{"compound": "B2 AlCo(110) surface", "space_group": "Pm3̄m, No. 221", "system": "AlCo-terminated, with AlCo beneath", "method": "DFT (r2SCAN)", "change in distance of the outermost Co atoms from the slab midplane on relaxation [angstrom]": -0.01, "change in distance of the outermost Al atoms from the slab midplane on relaxation [angstrom]": 0.05}
{"compound": "RhSr₂(110) surface", "space_group": "Fm3̄m, No. 225", "system": "RhSr2-terminated, with RhSr2 beneath", "method": "DFT (r2SCAN)", "change in distance of the outermost Sr atoms from the slab midplane on relaxation [angstrom]": 0.03, "change in distance of the outermost Rh atoms from the slab midplane on relaxation [angstrom]": -0.26}